Simulation summary

Q: What does r2SCAN give for tetragonal MoNiCu₂ in P4mm?
A: The cell volume V is 48.83 Å³ and the number of formula units Z is 1.

Q: What does r2SCAN+rVV10 give for orthorhombic K₂PtSb₂ in Cmcm?
A: The cell volume V (20 atoms) is 640.6 Å³.